Calculated properties

Calculations on Sc5Pb3 (P63/mcm) with PET-OMATPES (a learned potential that was trained on r²SCAN), at its own relaxed structure and not DFT's yield a volume of the unit cell of 389.8 Å³, a number of atoms in the cell of 16 and a volume per atom of 24.36 Å³.

Calculations on Ge$_4$Bi$_3$SbSe$_{10}$ (Pm) with PET-OMat-S (machine-learned potential) yield a volume of the unit cell of 509.4 Å³ and a number of formula units Z of 1.

With r2SCAN, we obtain for KPtZn (P4/nmm) a volume of the unit cell (Z = 2) of 146.1 Å³.

With r2SCAN, we obtain for ReAlSi (P4/nmm) a volume of the unit cell (Z = 2) of 81.00 Å³.